Calculated properties

formula  space group  case  theory  remark  result
hexagonal Ge2Sb2Te5  P-3m1  Sb vacancy  r²SCAN+rVV10 with HSE06 band edges  -  transition level above valence band (0/-1) 0.00 eV; transition level below conduction band (0/-1) 0.53 eV; transition level above valence band (-1/-2) 0.00 eV; transition level below conduction band (-1/-2) 0.53 eV; transition level above valence band (-2/-3) 0.01 eV; transition level below conduction band (-2/-3) 0.52 eV
frohbergite (iron ditelluride)  -  Ag-for-Fe substitution  the study of a defect (r²SCAN, along one configuration coordinate)  -  width of the defect's emission band at half its height, at 300 K 0.12 eV
Sr₃Ag₇Zn₂  #166  -  r²SCAN  -  nearest neighbours (Ag–Zn) 2.68 Å; nearest neighbours (Ag–Ag) 2.90 Å; nearest neighbours (Sr–Zn) 3.36 Å; nearest neighbours (Sr–Ag) 3.39 Å
La₂YCu₃O₆  #12  -1.5% biaxial strain in the (001) plane  HSE06  -  theoretical band gap 3.90 eV
Ni₉GaAl₂  #123  -  r²SCAN  -  quadrupole coupling size (Al) 0.143 MHz; highest NQR line (Al) 0.043 MHz
Mo₄Cr  #87  (110) face, 14.6 Å film  LDA  -  density of states within about 0.2 eV of the Fermi level 0.813 states/eV per atom
potassium calcium fluorocarbonate  #187  -  r²SCAN  -  highest polar longitudinal frequency 1557 cm-1
CaZn₂Ga  #62  (001) face  RPBE  relaxed again to a volume 9% larger than its try's  adsorption energy of N by RPBE -0.11 eV